Calculated properties

Compound  Symmetry  Functional  Density [g/cm³]
CuCo3S4  I-42m, #121  r2SCANh  4.22